Crystal	Space group	Case	Theory	Remark	Result
LuPt2Si2	I4/mmm, no. 139	on the lattice of LuCr2Si2	PET-OMat-S (machine-learned potential)	-	lowest ω_opt(Γ) (< 0 if imaginary) 33.66 1/cm
NiMn2Se4	Fd-3m, no. 227	-	r²SCAN	-	ε2 at 3 eV excluding the intraband (Drude) term 8.9; ε2 at 5 eV excluding the intraband (Drude) term 3.9
V-phase Sc2AlSi2	-	-	r²SCAN	-	shear modulus μ 80.4 GPa; modulus of elasticity 193 GPa; Poisson's ratio (μ) 0.20; density 3.32 g/cc; bulk modulus 108 GPa; universal anisotropic index 0.26
cordierite (Mg2Al4Si5O18)	-	hydrogen interstitial	HSE06	-	E(1-/1+) - E_VBM 4.77 eV; E_CBM - E(1-/1+) 1.95 eV
Y2MoO5	Pnma, no. 62	-	r2SCAN+U shifted to the HSE06 gap	-	computed blueshift of the absorption onset from the bandgap 0.88 eV; direct-transition absorption onset at α = 10 × 10⁴ cm⁻¹ 4.88 eV; α at 589 nm (direct transitions only) 0.00 per μm; ideal solar conversion efficiency of a 0.5 micron thick PV cell without phonon-assisted absorption 2.5 %
Zn3NF3	Pm-3m, no. 221	-	r²SCAN	-	conduction-band effective mass 0.30 m₀
V5Al3	I4/mmm, no. 139	-	r²SCAN	-	ε2 at 3 eV excluding the intraband (Drude) term 19; ε2 at 5 eV excluding the intraband (Drude) term 7.8
TaMn12	Fmm2, no. 42	-	r²SCAN	-	μ0M 0.16 T; spin polarization ratio at the Fermi level 3 %
Co3Al2Si3O12	Ia-3d	-	r2SCAN+U	-	Co-projected mean phonon frequency 149 1/cm; Al-projected mean phonon frequency 431 1/cm; Si-projected mean phonon frequency 589 1/cm; O-projected mean phonon frequency 518 1/cm
MgCdS2	I-42d	-	ensemble Monte Carlo (on r2SCAN's valleys corrected by HSE06)	-	average electron velocity over the first 50 nm at 100 kV/cm 1.52 10⁷ cm/s; electron vd (100 kV/cm) 1.74 10⁷ cm/s
BaGa3In	I4mm, no. 107	-	HSE06	-	mean density of states in a window of roughly ±0.2 eV centred on EF 0.241 states/eV per atom
Mg2Rh5ZnB2	P4/mbm	neutral B vacancy, B-rich	r²SCAN	-	E_f 2.2 eV
TiCo4Al5	P4/mmm, no. 123	-	r²SCAN	-	formation enthalpy -0.5 eV per atom
C13H21NO3	P21, no. 4	-	r2SCAN+rVV10	-	mh* along b 4.1 m₀; effective hole mass 10° away from the [101] direction 15 m₀
C17H16N2	P-1	P on N's site, site 2i at 0.17 0.87 0.19, in equilibrium with the phases into which the crystal would decompose	r2SCAN+rVV10 with HSE06 band edges	-	defect formation energy with EF halfway between the VBM and CBM 1.11 eV
SrZn2Sn2	C2/m	-	r²SCAN	-	N(EF) including spin-orbit coupling 0.08 per eV per atom
Rh6PdPt	C2/m, no. 12	-	r²SCAN	-	λ_dip (reflectance) 400 nm; R at the reflectance dip 75 %
ZnPbHg6Se8	Pm	-	PET-OMAD-S (machine-learned potential)	-	formation enthalpy -0.3 eV per atom
LaPt4Zn2Al	R-3m, no. 166	-	r²SCAN	-	bare intraband plasma frequency ħω_p 4.87 eV; lowest unscreened intraband plasma energy over electric-field directions 3.95 eV; lowest bulk plasmon energy 12.39 eV; plasmonic quality factor −ε1/ε2 at 633 nm 0.55; solar absorptance of an opaque sample 34 %; VLT (10 nm film) 28 %
VCrFeGe	F-43m, no. 216	-	r²SCAN	-	computed E_gap 0.0 eV
Sc2S3(100) surface	Fddd, no. 70	-	r²SCAN	-	E_surf 0.6 J/m²
Na2IrNi	R3m, no. 160	-	r2SCAN+rVV10	-	net spin moment 0.3 μ_B/atom
Ce3Pt3Bi4	I-43d	-	r2SCAN+rVV10	-	number of 6s electrons per bismuth atom in filled states 1.7; bismuth 6s band centre (filled states only, Fermi level at zero) -11.01 eV; number of 6p electrons per bismuth atom in filled states 3.3; bismuth 6p band centre (filled states only, Fermi level at zero) -2.65 eV
CaAg(SeO3)2	C2/c, no. 15	-	r2SCAN and HSE06	-	high-frequency dielectric constant ε∞ 3.84; ionic part of the relative permittivity 4.16; refractive index (RI) 1.96; n_max − n_min 0.464; sub-bandgap reflectance 0.105; electronic polarizability αe 17.7 Å³ per formula unit
MgCm2IrO6	P21/c, no. 14	-	r²SCAN	-	principal EFG component Vzz at the Mg site 0.63 ×10²¹ V/m²; EFG asymmetry parameter η at the Mg site 0.25; Mg quadrupolar coupling magnitude 3.02 MHz; highest Mg NQR frequency 0.895 MHz
Hf2IrCo2	-	(100) film, about 10 Å thick (on the ordered crystal's own axes), with Ru for the outermost Co	HSEsol	-	computed E_gap 0.0 eV
Ca3Pt2Zn	Pnma, no. 62	-	r²SCAN	-	computed E_gap 0.0 eV
Ta2Pt3	Fmmm	-	r²SCAN	-	mean density of states in a window of roughly ±0.4 eV centred on EF 0.552 states/eV per atom; highest Γ-point phonon frequency of the simulation cell 202.8 1/cm
HgCd2S3	Cc, no. 9	-	HSE06 + SOC	-	900 K conductivity-to-relaxation-time ratio (undoped) 0.00059 ×10¹⁸ per Ω m s
Ba2Ag2AsBi	P-6m2, no. 187	-	GGA-PBEsol	-	lowest ω_opt(Γ) (< 0 if imaginary) 33.16 1/cm
NaCl-type BaO	-	neutral oxygen monovacancy, O-rich	r²SCAN	-	unrelaxed E_form 6.30 eV
CsGeSb	P63mc, no. 186	on the lattice of CsSnSb	PBEsol+D3(BJ)	doubtful: the gap is so narrow that the bands may be crossed or inverted	computed lowest direct bandgap 0.392 eV